DFT results

| Crystal | Symmetry | Functional | Result |
|---|---|---|---|
| orthorhombic Y11Pt4Zn9 | No. 65 | DFT-r2SCAN | volume per atom 22.0 Å³ per atom |
| orthorhombic BiMoO4 | No. 52 | DFT-HSE06 | calculated bandgap 0.25 eV |
| Ti5W4 | I4/mmm | DFT-PBEsol | volume per atom 15.9 Å³ per atom |
| monoclinic NbVGe4 | No. 12 | DFT-r2SCAN | volume per atom 15.4 Å³ per atom |